Crystal & Space group & Theory & Magnetic anisotropy constant [MJ/m³] & Magnetic anisotropy energy [meV per magnetic atom] \\
\hline
TlFe(SO4)2 & R-3 & r²SCAN with spin–orbit coupling & 0.058 & 0.061 \\